Calculated properties

r²SCAN predicts that rhombohedral Zn8Au6Cu [R-3] has a dNN(Au–Zn) of 2.55 Å and a dNN(Cu–Au) of 2.63 Å.
r2SCAN+rVV10 predicts that hexagonal Zn2Rb2SbAs [P-6m2] has a dNN(Zn–As) of 2.53 Å, a dNN(Zn–Sb) of 2.53 Å and a dNN(Rb–As) of 3.67 Å.
r2SCAN+rVV10 gives C24H24CuN6O14S2 [P-1] a dNN(C–S) of 1.74 Å and a dNN(N–Cu) of 1.93 Å.
r²SCAN predicts that La2Au4ZnSn [P-3m1] has a dNN(Au–Zn) of 2.81 Å, a dNN(Au–Sn) of 2.91 Å and a dNN(La–Au) of 3.06 Å.